TiAg4Se4 (I-42m) by r2SCAN+rVV10 -> distance to the next valence band 0.10 eV
SrTl2O2 (R-3m) by DFT-HSE06 -> calculated layer band gap 3.06 eV
C14H4Te12 (P-1) by r2SCAN+D3(BJ) -> volume 20.9 Å³/atom
RhDySr3O6 (R-3c) by DFT-r2SCAN -> volume 14.2 Å³/atom
monoclinic ZrTe3(001)/cubic TiTc(100) stack by r2SCAN+rVV10 -> work of separation 2.64 J/m², shortest distance across 2.60 Å, contact potential 0.86 eV
Rb2PtO6H6 (R-3) by r2SCAN + spin-orbit coupling -> valence spin splitting 0.00 meV, valence spin splitting coefficient α 0.00 eV Å, conduction spin splitting 0.00 meV, conduction spin splitting coefficient α 0.00 eV Å
scandium(III) sulfide (Fddd), (001) surface, 16.4 Å film by DFT-r2SCAN -> surface electron affinity 4.21 eV
V2GaN (R-3m) by DFT-r2SCAN -> density 6.568 g/cm³, mean distance to the nearest neighbour 2.168 Å, lattice constant a 2.910 Å, lattice constant c 19.20 Å, mean distance from the V site to its 3 nearest neighbours 1.982 Å
YScBr3 (C2/m) by r2SCAN+rVV10 -> electron effective mass 2.10 m_e
Al2CaAs2O7 (R32) by DFT-r2SCAN -> powder d 1.19 pm/V, largest d with pump and harmonic polarised alike 1.73 pm/V, Miller ratio 0.142 pm/V
Pt6IrNi5 (Immm) by DFT-r2SCAN -> nearest neighbours (Ni–Pt) 2.59 Å, nearest neighbours (Ni–Ir) 2.67 Å
C10H8CoN2S2 (C2/c) by r2SCAN+rVV10 -> bulk modulus 15 GPa
AlGa3N4 (Pmn2_1) by an optimally tuned hybrid with spin-orbit coupling -> calculated band gap 4.25 eV [lab value: Al0.25Ga0.75N (alloy, amorphous): optical gap 4.1 eV (film, from transmission cutoff near 300 nm, UV-visible transmission)]
B7P2Bi3Sb2 (R3m), at 7.5 GPa by SevenNet-l3i5 (machine-learned potential) -> lowest optical phonon at the zone centre (negative if imaginary) 36.80 cm⁻¹
Sn5Se4Te (R-3m) by DFT-r2SCAN -> density 6.108 g/cm³, mean distance to the nearest neighbour 3.030 Å, lattice constant a 4.309 Å, lattice constant c 52.61 Å, mean distance from the Sn site to its 6 nearest neighbours 3.044 Å
ZrTi4N6 (Cmcm) by DFT-r2SCAN -> bulk modulus 262 GPa